Calculated properties

Formula  Symmetry  Theory  Result
CaCuO2  P4/mmm, no. 123  DFT-PBE  volume of the conventional unit cell (Z = 1) 48.52 Å³; volume per atom 12.13 Å³
SiC2  P-3m1, no. 164  MEAM (force field)  volume of the conventional unit cell (Z = 2) 49.77 Å³; volume per atom 8.295 Å³
PbMgCd4O2(OH)6F4  Pm, no. 6  r2SCAN+rVV10  volume of the conventional unit cell 514.1 Å³; number of formula units Z 2
RbIBr2  R-3m, no. 166  DFT-PBEsol  volume of the conventional unit cell (hexagonal axes) 637.2 Å³; number of formula units Z 3